Calculated properties

RhPdO2 (space group R-3m), -3% uniaxial strain along [11-20] by PBEsol+DMFT => γ 1.716 mJ/(mol K²)
Pt5RhNi2 (space group Pbam) by r2SCAN meta-GGA => energy above the hull (EAH) 24 meV/atom, cohesive energy per atom 5.47 eV/atom, electronic density of states at the Fermi level N(E_F) 1.22 per eV per atom, bare linear specific-heat coefficient γ_b 23.04 mJ/(mol K²), density 17.59 g/cm3, heat of formation with spin-orbit effects included -0.071 eV/atom
CuOsZr3 (space group Cmcm) by r2SCAN meta-GGA => energy above the hull (EAH) 14 meV/atom, cohesive energy per atom 6.13 eV/atom, electronic density of states at the Fermi level N(E_F) 0.80 per eV per atom, bare linear specific-heat coefficient γ_b 9.40 mJ/(mol K²), density 9.43 g/cm3, heat of formation with spin-orbit effects included -0.310 eV/atom
AgPtMg2 (space group Fm-3m) by PET-OMAD-S (machine-learned potential) => lowest optical-branch frequency at the BZ center (negative for an imaginary mode) 87.24 1/cm, isotropically averaged linear thermal expansion coefficient (TEC) at 300 K 18.00 ppm/°C, Grüneisen constant γ at 300 K 2.121, Cp (300 K) 96.56 J/(mol K), entropy at 298.15 K 145.52 J/(mol K)
Ba3Sr4Ca2 (space group C2/m) by r2SCAN meta-GGA => energy above the hull (EAH) 16 meV/atom, cohesive energy per atom 1.94 eV/atom, electronic density of states at the Fermi level N(E_F) 0.85 per eV per atom, bare linear specific-heat coefficient γ_b 18.09 mJ/(mol K²), density 2.75 g/cm3
Zn2Au5Sr5 (space group C2/m) by r2SCAN meta-GGA => energy above the hull (EAH) 54 meV/atom, cohesive energy per atom 3.08 eV/atom, electronic density of states at the Fermi level N(E_F) 0.49 per eV per atom, bare linear specific-heat coefficient γ_b 13.9 mJ/(mol K²), density 7.87 g/cm3, heat of formation with spin-orbit effects included -0.670 eV/atom
GaInPAs (space group P2221) by DFT (PBEsol) => lowest optical-branch frequency at the BZ center (negative for an imaginary mode) 57.51 1/cm, isotropically averaged linear thermal expansion coefficient (TEC) at 300 K 4.926 ppm/°C, Grüneisen constant γ at 300 K 0.629, Cp (300 K) 92.04 J/(mol K), entropy at 298.15 K 132.12 J/(mol K)
ZrSiSb2 (space group Pm) by r2SCAN meta-GGA => energy above the hull (EAH) 56 meV/atom, cohesive energy per atom 4.30 eV/atom, electronic density of states at the Fermi level N(E_F) 0.05 per eV per atom, bare linear specific-heat coefficient γ_b 0.44 mJ/(mol K²), density 6.70 g/cm3, heat of formation with spin-orbit effects included -0.434 eV/atom
K5Sb2As2 (space group C2/m) by r2SCAN+rVV10 => energy above the hull (EAH) 14 meV/atom, cohesive energy per atom 2.38 eV/atom, electronic density of states at the Fermi level N(E_F) 0.17 per eV per atom, bare linear specific-heat coefficient γ_b 3.69 mJ/(mol K²), density 3.11 g/cm3, heat of formation with spin-orbit effects included -0.567 eV/atom
SnZn4Ag3Ba2 (space group P-4m2) by r2SCAN meta-GGA => energy above the hull (EAH) 87 meV/atom, cohesive energy per atom 2.44 eV/atom, electronic density of states at the Fermi level N(E_F) 0.48 per eV per atom, bare linear specific-heat coefficient γ_b 11.4 mJ/(mol K²), density 6.84 g/cm3, heat of formation with spin-orbit effects included -0.256 eV/atom
Pu2ThF11 (space group Ibam) by r2SCAN+U => energy above the hull (EAH) 47 meV/atom, electronic density of states at the Fermi level N(E_F) 0.45 per eV per atom, bare linear specific-heat coefficient γ_b 15.0 mJ/(mol K²), density 6.12 g/cm3, DOS at the Fermi level (SOC included) 0.49 per eV per atom
YMgRh2 (space group P4/mmm) by r2SCAN meta-GGA => energy above the hull (EAH) 0.0 meV/atom, cohesive energy per atom 4.88 eV/atom, electronic density of states at the Fermi level N(E_F) 0.35 per eV per atom, bare linear specific-heat coefficient γ_b 3.32 mJ/(mol K²), density 7.64 g/cm3
ScCuNaTe3 (space group P21/m) by r2SCAN+rVV10 => energy above the hull (EAH) 46 meV/atom, cohesive energy per atom 3.75 eV/atom, electronic density of states at the Fermi level N(E_F) 0.35 per eV per atom, bare linear specific-heat coefficient γ_b 4.98 mJ/(mol K²), density 5.23 g/cm3, heat of formation with spin-orbit effects included -0.915 eV/atom
AuPdHfSc (space group F-43m) by r2SCAN meta-GGA => energy above the hull (EAH) 91 meV/atom, cohesive energy per atom 5.16 eV/atom, electronic density of states at the Fermi level N(E_F) 0.73 per eV per atom, bare linear specific-heat coefficient γ_b 6.92 mJ/(mol K²), density 11.69 g/cm3, heat of formation with spin-orbit effects included -0.704 eV/atom
Rh6FeMn5 (space group Immm) by r2SCAN meta-GGA => energy above the hull (EAH) 0.0 meV/atom, cohesive energy per atom 4.86 eV/atom, electronic density of states at the Fermi level N(E_F) 0.50 per eV per atom, bare linear specific-heat coefficient γ_b 14.0 mJ/(mol K²), density 9.43 g/cm3
Zn–Ga–O glass (37 at.% Zn, 10.4 at.% Ga and 52.6 at.% O) by r2SCAN+rVV10 (remark: a learned potential made the glass) => vibrational entropy at 300 K 2.75 k_B per atom, ZPE 60.6 meV/atom